Simulation summary

Li2Ni(PO4)F [Pnma] by r2SCAN+U -> cell volume V 709.2 Å³, number of formula units Z 8
TiSnS4 [Imma] by AM05 -> cell volume V (24 atoms) 522.1 Å³
RbMo2SbO8 [C2/c] by r2SCAN+rVV10 -> cell volume V (Z = 4) 781.9 Å³
ZrTaGe2Si2 [C2] by optB88-vdW -> cell volume V 202.0 Å³, number of atoms in the cell 12
TiRuRhAl [F-43m] by r²SCAN -> cell volume V 221.6 Å³, number of formula units Z 4
CuC10N2H8Cl4 [P-1] by r2SCAN+rVV10 -> cell volume V 308.2 Å³, number of atoms in the cell 25
In7PAs6 [R3m] by SevenNet-0 (machine-learned potential) -> cell volume V (hexagonal axes) 1223 Å³, number of atoms in the cell 42
NbCrMo [Imma] by HSE06 -> cell volume V (12 atoms) 183.0 Å³, volume per atom 15.25 Å³
Ca4Zr3O10 [I4/mmm] by PBEsol -> cell volume V 474.2 Å³, number of formula units Z 2
Au [Fm-3m] by r²SCAN -> cell volume V 70.29 Å³, number of atoms in the cell 4
TiSnO4 [I-4m2] by LDA -> cell volume V (Z = 2) 147.4 Å³
NaTh2P3 [Immm] by r2SCAN+rVV10 -> cell volume V 309.7 Å³, number of atoms in the cell 12, volume per atom 25.81 Å³